Calculated properties

Calculations on BaAlSi₄O₃N₅ (Cmc2₁, No. 36) with DFT (r2SCAN) yield an electron effective mass along the c axis of 0.63 m0, an electron effective mass along the b axis of 0.67 m0 and an electron effective mass along a of 0.68 m0. Calculations on Mn5SnO8 (P1) with r²SCAN+U yield an effective mass of electrons at an angle of 4° to the crystallographic a axis of 0.66 m0, an electron m* at 12° relative to [01−1] of 0.82 m0 and an electron effective mass at 15° from the normal to the ac plane of 0.96 m0. With DFT (r2SCAN), we obtain for high-temperature La₂WO₆ an electron effective mass along the c axis of 1.2 m0, an electron effective mass along a of 1.8 m0 and an electron effective mass along the b axis of 4.1 m0. With r²SCAN+rVV10, we obtain for C20H5F5 (P-1) an electron m* at 24° relative to [011] of 6.0 m0 and an effective mass of electrons at an angle of 4° to the crystallographic a axis of 9.1 m0. With DFT (r2SCAN), we obtain for Ba₅I₂O₁₂ (Pnma, No. 62) an electron effective mass along the b axis of 0.65 m0, an electron effective mass along a of 0.90 m0 and an electron effective mass along the c axis of 0.94 m0. With DFT (r2SCAN), we obtain for RbBa₂TaO₅ (Immm, No. 71) an electron effective mass along the c axis of 0.94 m0, an electron effective mass along the b axis of 1.4 m0 and an electron effective mass along a of 7.1 m0. With DFT (r2SCAN), we obtain for Ba3Rh(CN)3 (P63/m) a me* in the ab plane of 0.60 m0 and an electron effective mass along the c axis of 1.4 m0. Calculations on Cs₂TlPu₃O₁₂ (C2/m, No. 12) with DFT (r2SCAN) yield an electron effective mass along the b axis of 3.3 m0, an electron effective mass at 15° from c* of 4.4 m0 and an effective mass of electrons at an angle of 15° to the crystallographic a axis of 9.0 m0.